Simulation summary

| formula | space group | case | method | result |
|---|---|---|---|---|
| tetragonal CdLaSb2 | P4/nmm | - | r²SCAN | density 7.26 g/cm³; cohesive energy 3.29 eV/atom; states at Fermi level 0.60 per eV per atom |
| trigonal As3CeGd2 | P-3m1 | - | r²SCAN | formation energy -1.7 eV/atom |
| β-Li2O5Te2 | - | - | HSE | calculated least direct gap 4.23 eV |
| GeNCl | Pmmn | - | r2SCAN+D4 | density 4.23 g/cm³; energy above competing phases 264 meV/atom |
| tetragonal ordered Ge0.5Si0.5C | P-4m2 | uniaxially strained by +1% along [001] | vdW-DF-cx | volume 11 Å³/atom |
| monoclinic SSeW | C2/m | atomically thin sheet, number of layers: 2 | rev-vdW-DF2 | cleavage energy 0.4 J/m2 |
| L12 GeNi3 | - | at 8 gigapascals | GGA-PBE | volume 11 Å³/atom |
| orthorhombic O4PdRu | Cmmm | double counting: following, kelvin: 600 | PBEsol+DMFT at 600 K | magnetic ions' share of the states at the poorer edge of the gap by DMFT, taken as 0 if there is no gap or a wide band sets it 0.0 % |
| monoclinic Br2CaHgO | C2/m | - | r²SCAN | volume 24 Å³/atom |
| rhombohedral Br6LaNa3 | R3 | - | r²SCAN | density 3.52 g/cm³; energy above competing phases 29 meV/atom; cohesive energy 3.49 eV/atom |
| monoclinic F4ORbRu | P2_1/m | - | r2SCAN+rVV10 | bulk modulus 26 GPa |
| cubic AlF6Y | Fm-3m | - | r2SCAN0 | volume 15 Å³/atom |